Simulation summary

r²SCAN run on Sr on AlGaSb2(110) finished: interfacial energy per unit area (γ_int) = -2.20 J m-2